- Sc3SnC (Pm-3m): r2SCAN shortest Sc–C bond length 2.26 Å, shortest Sc–Sn bond length 3.20 Å